DFT results

[r²SCAN] NbW₄Ir₅ (space group P4/mmm, tetragonal), 193Ir Mössbauer spectrum: mean IS (vs. metallic Ir) = 0.83 mm/s
[r²SCAN] TaW₄Ir₅ (space group P4/mmm, tetragonal), 193Ir Mössbauer spectrum: mean IS (vs. metallic Ir) = 0.79 mm/s
[r²SCAN] Sc4Ir5Zn (space group P4/mmm), 193Ir Mössbauer spectrum: mean IS (vs. metallic Ir) = 0.64 mm/s
[r²SCAN] RhIr₃ (space group I4/mmm, tetragonal), 193Ir Mössbauer spectrum: mean IS (vs. metallic Ir) = 0.24 mm/s
[r²SCAN] Fe3Ir5 (space group Cmmm), 193Ir Mössbauer spectrum: mean IS (vs. metallic Ir) = 0.43 mm/s
[r²SCAN] Ir₃InB₂ (space group Pmma, orthorhombic), 193Ir Mössbauer spectrum: mean IS (vs. metallic Ir) = -0.84 mm/s
[r²SCAN] CaIr₃Ga₄ (space group P4/mmm, tetragonal), 193Ir Mössbauer spectrum: mean IS (vs. metallic Ir) = 1.29 mm/s
[r²SCAN] Ti2CoNiIr2Al2 (space group P-4m2), 193Ir Mössbauer spectrum: mean IS (vs. metallic Ir) = 1.39 mm/s